ordered LiSb0.5As0.5 (#82) | r²SCAN | mass density: 3.90 g/cm3 | energy relative to competing phases: 113 meV/atom | cohesive energy (E_coh): 2.59 eV/atom